Computed values

Compound  Space group  Method  Remark  Result
Mg3Ti3In2  Pm  DFT-r2SCAN  -  unit cell volume 157.9 Å³; number of formula units Z 1; volume per atom 19.74 Å³
triclinic Bi<sub>7</sub>ScTi<sub>6</sub>O<sub>24</sub>  P1  DFT-r2SCAN  -  unit cell volume 482.6 Å³; number of formula units Z 1
scheelite-type zirconium orthosilicate  -  SCAN+rVV10  -  unit cell volume 234.9 Å³; number of atoms in the cell 24
orthorhombic CsPbF<sub>2</sub>I  Pmmm  DFT-PBE  -  unit cell volume 323.0 Å³; number of atoms in the cell 10; volume per atom 32.30 Å³
Sn4C2TeSe  P-6m2  SevenNet-l3i5 (machine-learned potential)  doubtful: it relaxed to a cell whose proportions differ from the given one's by over 8%  unit cell volume 169.5 Å³; number of formula units Z 1; volume per atom 21.19 Å³
monoclinic ordered Ge<sub>0.5</sub>Sn<sub>0.5</sub>S<sub>0.75</sub>Se<sub>0.25</sub>  Cm  DFT (LDA)  -  unit cell volume (16 atoms) 353.0 Å³
hexagonal magnesium diboride  -  optB88-vdW  -  unit cell volume (3 atoms) 28.71 Å³
orthorhombic KMg<sub>2</sub>InCl<sub>6</sub>  Pmn2<sub>1</sub>  DFT-r2SCAN  -  unit cell volume (20 atoms) 486.6 Å³
rhombohedral ordered Mg<sub>0.2</sub>Zn<sub>0.8</sub>S  R3m  DFT-PBEsol  -  unit cell volume (hexagonal axes) 595.2 Å³; number of atoms in the cell 30; volume per atom 19.84 Å³
tetragonal ordered Mg<sub>0.5</sub>Zn<sub>0.5</sub>O  P4/mmm  PBEsol+D3(BJ)  -  unit cell volume (4 atoms) 37.36 Å³
Cu5Ge2Se7  C2  HSE06+D3  -  unit cell volume 575.1 Å³; number of atoms in the cell 28
trigonal NbTa<sub>2</sub>Mo<sub>6</sub>  P-31m  DFT-PBEsol  -  unit cell volume (9 atoms) 143.9 Å³; volume per atom 15.99 Å³
monoclinic Ni<sub>7</sub>AuIn<sub>4</sub>  P2/m  DFT-r2SCAN  -  unit cell volume 168.4 Å³; number of atoms in the cell 12
tetragonal V<sub>5</sub>Mo<sub>4</sub>Co  P4/mmm  DFT-r2SCAN  -  unit cell volume 138.7 Å³; number of atoms in the cell 10
monoclinic LaAu<sub>2</sub>GaO<sub>4</sub>  C2/m  DFT-r2SCAN  -  unit cell volume (Z = 2) 249.9 Å³; volume per atom 15.62 Å³
hexagonal Hf<sub>5</sub>Sn<sub>2</sub>N<sub>4</sub>  P-6m2  DFT-r2SCAN  -  unit cell volume 161.6 Å³; number of atoms in the cell 11
monoclinic ordered Ru<sub>5</sub>Si<sub>0.5</sub>Ge<sub>0.5</sub>  C2/m  PET-MAD-S 1.6 (machine-learned potential)  -  unit cell volume (24 atoms) 326.1 Å³
orthorhombic CaTlSn<sub>4</sub>  Immm  DFT-r2SCAN  -  unit cell volume (Z = 2) 332.3 Å³; volume per atom 27.70 Å³
Fe3Zn  Pm-3m  HISS  -  unit cell volume 52.13 Å³; number of formula units Z 1
TiTaO4  P-4m2  MACE-MPA-0 (machine-learned potential)  -  unit cell volume 63.23 Å³; number of atoms in the cell 6
trigonal Sn<sub>2</sub>Ge<sub>9</sub>C  P3m1  GFN1-xTB (tight binding)  -  unit cell volume (Z = 1) 282.6 Å³; volume per atom 23.55 Å³
dhcp Co  P63/mmc  DFT-r2SCAN  -  unit cell volume 42.72 Å³; number of atoms in the cell 4
hexagonal HfCuIn  P6<sub>3</sub>mc  r2SCAN+SOC  -  unit cell volume (Z = 2) 111.2 Å³
SnSi3  Pmmn  GFN1-xTB (tight binding)  -  unit cell volume 193.2 Å³; number of formula units Z 2
Mg4Hg4SeSTe6  Cm  PET-OMat-S (machine-learned potential)  -  unit cell volume (32 atoms) 1073 Å³; volume per atom 33.54 Å³
rhombohedral Ag<sub>3</sub>InSb<sub>2</sub>S<sub>6</sub>  R3  r2SCAN+rVV10  -  unit cell volume (hexagonal axes) 912.2 Å³; number of formula units Z 3
rhombohedral Ca<sub>3</sub>Ag<sub>2</sub>Cl<sub>8</sub>  R-3m  DFT-r2SCAN  -  unit cell volume (hexagonal axes, 39 atoms) 1061 Å³
orthorhombic Sn<sub>3</sub>PbSi<sub>2</sub>  Imm2  DFT-PBEsol  -  unit cell volume 364.1 Å³; number of atoms in the cell 12; volume per atom 30.34 Å³
monoclinic AgBS<sub>2</sub>  P2<sub>1</sub>  DFT-PBEsol  -  unit cell volume (Z = 2) 142.5 Å³; volume per atom 17.82 Å³
MnFe5B3  Cmcm  DFT-r2SCAN  -  unit cell volume 339.1 Å³; number of atoms in the cell 36
monoclinic C<sub>28</sub>H<sub>16</sub>N<sub>2</sub>  C2/c  rVV10  -  unit cell volume 1838 Å³; number of atoms in the cell 184; volume per atom 9.988 Å³
rhombohedral Al<sub>3</sub>CrO<sub>6</sub>  R3  r2SCANh  -  unit cell volume (hexagonal axes, 30 atoms) 262.2 Å³